Calculated properties

Calculations on CrCuSe2 (#160) (temperature: 300 K) with DFT-r2SCAN yield a frequency below which heat is carried (50%) of 36 cm-1 and a frequency below which heat is carried (90%) of 117 cm-1.